First-principles data

Formula; Symmetry; Method; Result
orthorhombic Ag2 S3 Si1; Cmc2₁; r2SCAN; "volume of the unit cell 511.2 Å³; number of atoms in the cell 24"
CuAu-ordered CuInS₂; P-4m2; BEEF-vdW; volume of the unit cell (4 atoms) 89.23 Å³
orthorhombic Ba2 Bi2 Pt1; Imm2; r2SCAN; volume of the unit cell (10 atoms) 359.2 Å³
D022 WNi₃; -; PET-OMat-S (machine-learned potential); "volume of the unit cell 95.02 Å³; number of atoms in the cell 8"
Ag; Fm-3m; PBEsol; "volume of the unit cell 66.58 Å³; number of atoms in the cell 4"
triclinic Cd5 Fe8 Ga6 Mn2 S28; P1; r2SCAN; volume of the unit cell (Z = 1) 1096 Å³
TiSiC2; P63mc; SCAN; "volume of the unit cell 93.22 Å³; number of formula units Z 2"
InGa3Sb2As2; P3m1; SG4; "volume of the unit cell 214.9 Å³; number of formula units Z 1; volume per atom 26.86 Å³"
tetragonal Al1 Au1 Mg2 Te4; I-42m; vdW-DF-cx; "volume of the unit cell 512.3 Å³; number of formula units Z 2"
trigonal As2 O6 Sr1; P-31m; PET-OMat-S (machine-learned potential); "volume of the unit cell 116.9 Å³; number of formula units Z 1"
trigonal La1 O3 Y1; P3m1; SevenNet-l3i5 (machine-learned potential); "volume of the unit cell 76.53 Å³; number of formula units Z 1"
Pb3(AsO4)2; R-3m; r2SCAN; volume of the unit cell (hexagonal axes, Z = 3) 565.5 Å³